{"formula": "LaReN2", "sg": "I-42d", "xc": "r²SCAN", "magnetic moment [μB per formula unit]": 0.00}
{"formula": "W₂SeS₃", "sg": "Pbcm", "xc": "r²SCAN+rVV10", "magnetic moment [μB per formula unit]": 0.00}
{"formula": "tantalum dinitride (TaN₂)", "sg": "C2/m", "xc": "r²SCAN+rVV10", "magnetic moment [μB per formula unit]": 0.00}
{"formula": "GdB", "sg": "R-3m", "xc": "r²SCAN", "magnetic moment [μB per formula unit]": 7.9}
{"formula": "antimony selenide bromide (SbSeBr)", "sg": "Pnma", "xc": "r²SCAN+rVV10", "magnetic moment [μB per formula unit]": 0.00}
{"formula": "RuO(NO₃)₂", "sg": "Immm", "xc": "r²SCAN+rVV10", "magnetic moment [μB per formula unit]": 0.00}
{"formula": "FeRh₃Ga₄", "sg": "Im-3m", "xc": "GGA-PBEsol", "magnetic moment [μB per formula unit]": 0.00}
{"formula": "ScMnRh₂", "sg": "P4/mmm", "xc": "r²SCAN", "magnetic moment [μB per formula unit]": 4.50}
{"formula": "CsKCo₂Br₆", "sg": "C2/c", "xc": "r²SCAN+U+rVV10", "magnetic moment [μB per formula unit]": 0.00}
{"formula": "CoTiO3", "sg": "R-3", "xc": "r²SCAN+U", "magnetic moment [μB per formula unit]": 0.00}
{"formula": "HfZrH", "sg": "Cmme", "xc": "r²SCAN", "magnetic moment [μB per formula unit]": 0.00}
{"formula": "LiLa₂AsO₆", "sg": "C2/m", "xc": "r²SCAN", "magnetic moment [μB per formula unit]": 0.00}
{"formula": "Ru2PtMn", "sg": "Pmmm", "xc": "GGA-PBEsol", "magnetic moment [μB per formula unit]": 0.00}
{"formula": "ThP₂", "sg": "I4mm", "xc": "r²SCAN", "magnetic moment [μB per formula unit]": 0.00}
{"formula": "dimanganese arsenide (Mn₂As)", "sg": "P4/nmm", "xc": "GGA-PBEsol", "remark": "other calculations of this phase find no net moment", "magnetic moment [μB per formula unit]": 4.88}
{"formula": "B₂SO₆", "sg": "I-42d", "xc": "r²SCAN+rVV10", "magnetic moment [μB per formula unit]": 0.00}
{"formula": "Mn₂CoSn", "sg": "F-43m", "xc": "optPBE-vdW", "remark": "doubtful; other calculations of this phase find no net moment", "magnetic moment [μB per formula unit]": 3.00}
{"formula": "Zn₅Sb₂Br₄", "sg": "C2", "xc": "r²SCAN+rVV10", "magnetic moment [μB per formula unit]": 0.00}
{"formula": "TlAgTe", "sg": "Pnma", "xc": "GGA-PBEsol", "magnetic moment [μB per formula unit]": 0.00}
{"formula": "CuSbS3", "sg": "R-3", "xc": "r²SCAN+rVV10", "magnetic moment [μB per formula unit]": 0.00}
{"formula": "Mn₃ZnF₈", "sg": "P2/m", "xc": "LDA+U", "remark": "another spin order may be lower", "magnetic moment [μB per formula unit]": 15.0}
{"formula": "BaCaSi", "sg": "Pnma", "xc": "HSE", "magnetic moment [μB per formula unit]": 0.00}
{"formula": "La3Mn2NbO9", "sg": "P321", "xc": "r²SCAN+U", "magnetic moment [μB per formula unit]": 0.00}
{"formula": "UHf₂S₆", "sg": "C2/m", "xc": "r²SCAN+rVV10", "magnetic moment [μB per formula unit]": 2.00}
{"formula": "Ac2BeO4", "sg": "P21/c", "xc": "r²SCAN", "magnetic moment [μB per formula unit]": 0.00}
{"formula": "PaRu₃B", "sg": "Pm-3m", "xc": "r²SCAN", "magnetic moment [μB per formula unit]": 0.00}
{"formula": "ZrPO3N", "sg": "Cc", "xc": "r²SCAN+D4", "magnetic moment [μB per formula unit]": 0.00}
{"formula": "PbLaO₂Cl", "sg": "P4/mmm", "xc": "r²SCAN", "magnetic moment [μB per formula unit]": 0.00}
{"formula": "Mn₆Fe₄Ge₅Si", "sg": "P1", "xc": "r²SCAN", "magnetic moment [μB per formula unit]": 27.91}
{"formula": "Ca₂LaAgF₈", "sg": "P4/mmm", "xc": "r²SCAN", "magnetic moment [μB per formula unit]": 0.00}
{"formula": "Li₂In₂SiTe₆", "sg": "Cc", "xc": "r²SCANh", "magnetic moment [μB per formula unit]": 0.00}
{"formula": "CoFe₂Si", "sg": "Fm-3m", "xc": "GGA-PBEsol", "magnetic moment [μB per formula unit]": 4.25}